{"compound": "BaCuAsS4", "space_group": "I-4", "method": "r²SCAN+rVV10", "mean on site force constant (Ba) [N/m]": 64, "mean on site force constant (Cu) [N/m]": 78, "mean on site force constant (As) [N/m]": 262, "mean on site force constant (S) [N/m]": 123}
{"compound": "ZnSnGe2O6", "space_group": "C2/c, no. 15", "method": "r2SCAN", "mean on site force constant (Zn) [N/m]": 184, "mean on site force constant (Sn) [N/m]": 169, "mean on site force constant (Ge) [N/m]": 562, "mean on site force constant (O) [N/m]": 258}
{"compound": "Ca2NbN3", "space_group": "Cmc21, no. 36", "method": "r2SCAN", "mean on site force constant (Ca) [N/m]": 138, "mean on site force constant (Nb) [N/m]": 549, "mean on site force constant (N) [N/m]": 221}
{"compound": "SrIn2", "space_group": "P63/mmc, no. 194", "method": "r2SCAN", "mean on site force constant (Sr) [N/m]": 64, "mean on site force constant (In) [N/m]": 75}